Q: What does HSE06+D3 give for rhombohedral Ca2PoI2 (R-3m)?
A: The total magnetic moment per formula unit is 0.00 μB.

Q: What does r²SCAN give for orthorhombic Cs2CuAuS3 (Pmma)?
A: The total magnetic moment per formula unit is 0.00 μB.

Q: What does HSE give for tetragonal MgBe2S3 (P-4m2)?
A: The total magnetic moment per formula unit is 0.00 μB.

Task: estimate the r2SCAN+U result for ZnNiO2 (R-3m).
Answer: total magnetic moment per formula unit 0.00 μB